Simulation summary

When B1 strontium sulphide (sheared by +4.5% between the [001] and [110] axes) is calculated with r2SCANh, the calculated Eg^dir is 3.840 eV. In experiments on unstrained SrS (NaCl structure, Fm-3m), the smallest direct gap is 4.83 eV (2 K, at X).

We ran GGA-PBE on the (001) facet of hafnia (Pbca) (film 5.1 angstroms in thickness) and found that its calculated Eg^dir is 3.309 eV. Experiment gives bulk HfO2 (phase not stated) a smallest direct gap of 5.9 eV.

We ran HSE06@PBE on lithium metathioborate (I-42d) and found that its calculated Eg^dir is 3.397 eV.

When bridgmanite (magnesium metasilicate) (Pnma) (pressurized to 2.5 GPa) is calculated with HSE06@PBE, the calculated Eg^dir is 8.217 eV. Experimentally, MgSiO3 (enstatite, Pbca) at ambient pressure has a band gap of 8.8 eV (300 K, normal-incidence specular reflectance).